With r2SCAN+U, we obtain for PuCaKBr₆ [P3̄1c] a calculated energy gap of 2.00 eV.
With DD-r2SCANH, we obtain for Ca₃SrS₄ [P4/mmm] (ε_[110] = -0.75%, uniaxial) a calculated energy gap of 4.17 eV.